Task: estimate the HSE06 hybrid DFT result for antisite Cu on the In sublattice (Cu_{In}) in Cu2InAlS4 in No. 121.
Answer: (−/2−) defect level above the top of the valence band 1.16 eV and (−/2−) defect level below the bottom of the conduction band 0.60 eV